Calculations on FrAcMnSe3 [Cmcm] with r2SCAN+rVV10 yield a cell volume V of 849.1 Å³ and a number of atoms in the cell of 24.